Simulation summary

| compound | symmetry | system | method | remark | result | experiment |
|---|---|---|---|---|---|---|
| alpha-Nb2C | Pnma | temp. 300 K | r²SCAN | - | κ-weighted median phonon group velocity for transport along the most conductive direction 1.8 km/s; median lifetime of heat-carrying phonons along the direction of highest thermal conductivity 62 ps | - |
| HfPt6Sb | P4/mmm | - | r²SCAN | - | EFG asymmetry (Hf) 0.00; main component Vzz of the EFG tensor at Sb 5.26 ×10²¹ V/m²; EFG asymmetry (Sb) 0.00 | - |
| krautite (MnHAsO4·H2O) | - | - | r2SCAN+U+rVV10 | - | magnetic moment per atom 0.00 μB/atom | - |
| Ti3Fe4O12 | P1 | - | r2SCAN+U | - | magnetic moment per atom 0.00 μB/atom | - |
| CoI3 | R-3 | at 4.5 GPa | r2SCAN+rVV10 | - | min. optical phonon freq. at Γ (imag. as negative) 72.94 cm^-1 | - |
| PbCa4Po5 | I4/mmm | - | r2SCAN+rVV10 | - | average Ca Bader charge 1.46 e; average Pb Bader charge 0.65 e; average Po Bader charge -1.29 e | - |
| VN(100) (Fm-3m)/ZrS3(001) (P2_1/m) | - | - | r2SCAN+rVV10 with HSE06 band edges | this method failed a lab check: a barrier's change between two metals on one substrate | n-type barrier height 0.0682 eV; p-type barrier height 1.90 eV | - |
| Al2Ir2FeCrTi2 | P-4m2 | - | r²SCAN | - | C11 347 GPa; C12 73.4 GPa; C13 134 GPa; C33 285 GPa; C44 138 GPa; C66 72.3 GPa | - |
| Pt3Ge | I4/mcm | - | r²SCAN | - | average Bader volume per Pt atom 16.6 Å³; average Bader volume per Ge atom 11.2 Å³ | - |
| Mg(OH)Br | P63mc | (10-10) surface | r2SCAN+rVV10 | - | VBM depth below vacuum 6.66 eV | - |
| chalcopyrite FeCuS2 | - | - | r²SCAN | - | density 4.24 g/cm^3; decomposition energy (negative if stable) -40 meV/atom; atomization energy per atom 4.15 eV/atom | density = 4.088 g/cm³ (chalcopyrite) |
| AgIn8Bi2 | C2/m | -3.6% biaxial strain in the (100) plane, other dimensions held | GGA-PBEsol | doubtful | E_strained − E_unstrained 24.68 meV/atom | - |
| Ag2AtF·H2O | P2_1 | - | r2SCAN+rVV10 | - | energy offset between the first and second valence bands 0.33 eV | - |
| C10H8CuN2O6V2 | P-1 | - | r2SCAN+rVV10 | - | magnetic moment on the copper atom 0.66 Bohr magnetons | - |
| LaKSSe | R3m | - | r2SCAN+SOC | doubtful: it includes the strain energy of another functional's geometry | ΔHf -2.16 eV/atom | - |
| K2Mg(H2P2O7)2·2H2O | P-1 | temp. 300 K | r²SCAN | - | phonon thermal conductivity (κph) 1.2 W/m-K; phonon thermal conductivity of the isotopically pure crystal 1.2 W/m-K; κph with boundary scattering for 100 nm grains 1.1 W/m-K; volumetric heat capacity at constant volume 1.97 MJ/(m³ K) | - |
| Sn2Ni2NbMg | R3m | - | r²SCAN | - | n(Nb 4d) per atom summed over filled states 4.2; DOS-weighted average of E − EF over occupied Nb 4d states -2.20 eV; n(Ni 3d) per atom summed over filled states 8.9; DOS-weighted average of E − EF over occupied Ni 3d states -2.14 eV; n(Sn 5s) per atom summed over filled states 1.5; DOS-weighted average of E − EF over occupied Sn 5s states -7.63 eV | - |
| NiSc2Mg2 | I4/mmm | (001) in-plane biaxial strain of +2% | r²SCAN | - | electronic density of states near the Fermi level (within about 0.2 eV) 0.504 states/eV per atom; E_strained − E_unstrained 4.836 meV/atom; average in-plane stress (σxx + σyy)/2 (tensile > 0) 2.051 GPa | - |
| U3LaRb4Te8 | R-3m | - | r2SCAN+rVV10 | - | unsigned on-site spin magnetic moment (U, w/ SOC) 2.66 Bohr magnetons; net μ_spin (SOC) 8.68 μB per formula unit | - |
| CdRa2B6O12 | R-3 | - | r²SCAN | - | effective mass of holes in the a–b plane 2.5 mₑ; hole effective mass along the c axis 10 mₑ | - |
| Pt2YB2C | I4/mmm | +1% uniaxial strain parallel to [001] | HISS+SOC | - | calculated Eg 0.00 eV | unstrained Pt2YB2C (LuNi2B2C type, I4/mmm): band gap = 0 eV (a metal, no gap) |
| Rh3Ru5 | Pmm2 | - | r²SCAN | - | average Ru Bader charge 0.06 e; average Rh Bader charge -0.10 e | - |
| 36H-SiC | - | - | r2SCAN+D4 | - | electron band mass 0.49 mₑ | SiC (α, P63mc): electron mass = 0.6 m_e (averaged effective mass) |
| GaZnTiHf | I-4m2 | - | OFR2 | doubtful: it includes the strain energy of another functional's geometry | ΔHf -0.35 eV/atom | - |